DFT-PBE gives rock salt rubidium chloride a conventional cell volume (8 atoms) of 297.8 Å³.
PBE+D3(BJ) predicts that AuAgClI (Pmm2, No. 25) has a conventional cell volume of 102.2 Å³ and a number of formula units Z of 1.
DFT-PBEsol gives Hf2ZrO6 (C222, No. 21) a conventional cell volume of 442.5 Å³ and a number of atoms in the cell of 18.
PET-OMat-S (machine-learned potential) gives Ga4Ir2Fe (C2/m, No. 12) a conventional cell volume of 213.2 Å³ and a number of formula units Z of 2.
DFT-r2SCAN predicts that Cu6Sr2Ge2P3 (I4/mmm, No. 139) has a conventional cell volume (Z = 2) of 429.3 Å³ and a volume per atom of 16.51 Å³.
PBE+U predicts that FeMn3Ca6O12 (R32, No. 155) has a conventional cell volume (hexagonal axes, 66 atoms) of 795.3 Å³.
DFT-r2SCAN predicts that zinc blende aluminum monophosphide (F-43m, No. 216) has a conventional cell volume of 163.9 Å³ and a number of atoms in the cell of 8.
WC gives VZrHf2O8 (Pmm2, No. 25) a conventional cell volume of 126.5 Å³ and a number of formula units Z of 1.